{"compound": "Ti₃Hf₃C₄Si₂", "space_group": "P3m1", "method": "DFT-PBEsol", "unit cell volume [Å³]": 156.3, "number of atoms in the cell": 12}
{"compound": "In₄TeSeS₂", "space_group": "P3m1", "method": "SevenNet-l3i5+D3(BJ) (machine-learned potential)", "unit cell volume [Å³]": 235.6, "number of formula units Z": 1}
{"compound": "Li2S", "space_group": "P63/mmc", "method": "DFT-r2SCAN", "unit-cell volume (Z = 2) [Å³]": 94.64}
{"compound": "orthorhombic perovskite CdSnO₃", "method": "DFT-PBE", "unit cell volume [Å³]": 253.6, "number of formula units Z": 4}
{"compound": "Ag₁₃Cu₄Te₃I₁₅", "space_group": "Pmm2", "method": "r²SCAN+rVV10", "cell volume V [Å³]": 1115, "number of formula units Z": 1}
{"compound": "GaAlAsSb", "space_group": "R3m", "method": "PBE+D4", "volume of the unit cell (hexagonal axes) [Å³]": 308.8, "number of formula units Z": 3}
{"compound": "Al4As3Sb", "space_group": "P-4m2", "method": "MS-B86bl", "volume of the unit cell [Å³]": 199.7, "number of formula units Z": 1}
{"compound": "Ba₃Sn₂Sb₄", "space_group": "C2/m", "method": "r²SCAN+rVV10", "unit cell volume (Z = 2) [Å³]": 659.7, "volume per atom [Å³]": 36.65}
{"compound": "Fe₁₃Co₃", "space_group": "P4/mmm", "method": "DFT-r2SCAN", "unit-cell volume (Z = 1) [Å³]": 184.0}
{"compound": "Li₃NbO₄", "space_group": "I4/mmm", "method": "PET-OMat-S (machine-learned potential)", "unit-cell volume (Z = 2) [Å³]": 148.0}
{"compound": "NbRu₃", "space_group": "P6₃/mmc", "method": "DFT-PBEsol", "unit cell volume (8 atoms) [Å³]": 114.3}
{"compound": "HgAl2SiSe4S2", "space_group": "P-4", "method": "r²SCAN+rVV10", "volume of the conventional unit cell [Å³]": 484.8, "number of atoms in the cell": 20}
{"compound": "NiCuIn", "space_group": "F4̄3m", "method": "MS2", "unit cell volume [Å³]": 191.3, "number of formula units Z": 4, "volume per atom [Å³]": 15.94}
{"compound": "Cu₂Ga₂Se₃S", "space_group": "Fmm2", "method": "DFT-HSE06", "unit cell volume [Å³]": 680.3, "number of atoms in the cell": 32}
{"compound": "NdYIn₂Al₄", "space_group": "P4/mmm", "method": "MACE-MPA-0 (machine-learned potential)", "volume of the unit cell [Å³]": 175.6, "number of formula units Z": 1}
{"compound": "Ni₅PtZn₂", "space_group": "I4/mmm", "method": "BEEF-vdW", "unit cell volume (Z = 2) [Å³]": 199.5, "volume per atom [Å³]": 12.47}
{"compound": "InGa₄AlSb₆", "space_group": "P3m1", "method": "SevenNet-l3i5 (machine-learned potential)", "unit-cell volume [Å³]": 372.9, "number of formula units Z": 1, "volume per atom [Å³]": 31.07}
{"compound": "NiAsSe", "space_group": "Pmn2₁", "method": "DFT-r2SCAN", "volume of the unit cell [Å³]": 102.7, "number of atoms in the cell": 6}
{"compound": "LiCrB₂O₅(OH)", "space_group": "P1̄", "method": "r²SCAN+U", "unit-cell volume (Z = 2) [Å³]": 166.1}
{"compound": "Ba₃SrAu₂O", "space_group": "Cmmm", "method": "MACE-MPA-0 (machine-learned potential)", "unit cell volume (Z = 4) [Å³]": 951.8}
{"compound": "TmCuSn", "space_group": "F4̄3m", "method": "DFT-PBE", "conventional cell volume [Å³]": 264.2, "number of atoms in the cell": 12, "volume per atom [Å³]": 22.02}
{"compound": "Ti3Cd2C2", "space_group": "R-3m", "method": "DFT-r2SCAN", "volume of the conventional unit cell (hexagonal axes) [Å³]": 301.8, "number of atoms in the cell": 21}
{"compound": "iseite (Mn₂Mo₃O₈)", "method": "DFT-PBEsol", "unit cell volume (26 atoms) [Å³]": 289.4, "volume per atom [Å³]": 11.13}
{"compound": "SrIBr₂", "space_group": "C2/m", "method": "r²SCAN+rVV10", "unit-cell volume [Å³]": 662.6, "number of formula units Z": 4}
{"compound": "Sr3CdIrO6", "space_group": "R-3c", "method": "DFT-r2SCAN", "volume of the conventional unit cell (hexagonal axes, 66 atoms) [Å³]": 938.5, "volume per atom [Å³]": 14.22}
{"compound": "Ca₄ZnO₅", "space_group": "I4/mmm", "method": "DFT-PBE", "unit cell volume [Å³]": 269.0, "number of atoms in the cell": 20}
{"compound": "Bi₂Te₃", "space_group": "R3̄m", "method": "DFT (LDA)", "conventional cell volume (hexagonal axes) [Å³]": 497.7, "number of formula units Z": 3}
{"compound": "TaC", "space_group": "P6₃mc", "method": "DFT-r2SCAN", "cell volume V [Å³]": 222.7, "number of formula units Z": 8, "volume per atom [Å³]": 13.92}
{"compound": "graphite (C)", "space_group": "P6₃/mmc", "method": "vdW-DF", "cell volume [Å³]": 37.19, "number of atoms in the cell": 4}
{"compound": "tetragonal LaVO₄", "space_group": "I4₁/amd", "method": "DFT-r2SCAN", "volume of the unit cell (24 atoms) [Å³]": 364.7}
{"compound": "Sr₂CuCrO₃S", "space_group": "P4/nmm", "method": "PET-OMat-S (machine-learned potential)", "unit cell volume [Å³]": 242.0, "number of atoms in the cell": 16, "volume per atom [Å³]": 15.12}
{"compound": "ZnCdAc₄O₈", "space_group": "Cmmm", "method": "DFT-HSE06", "conventional cell volume (28 atoms) [Å³]": 440.2}